MgZn2Se3 (#44) was studied in r²SCAN+rVV10, where its total spin moment equals 0.00 μB per formula unit.